MgO3Zn2 [I-4m2, #119], +4.5% uniaxial strain parallel to [001] / PBEsol / me*: 0.22 m_0
CaGeN2 [P212121, #19] / LDA / mean atomic volume: 12.5 Å^3/atom
MgV3N4 [R-3m] / r2SCAN / magnetic moment: 0.13 μB/atom
H6IrLiRb2 [Fm-3m, #225] / r²SCAN+rVV10 / crystallographic density Dx: 4.70 g/cm3 / energy above the convex hull of competing phases: 119 meV atom⁻¹ / E_coh: 2.89 eV atom⁻¹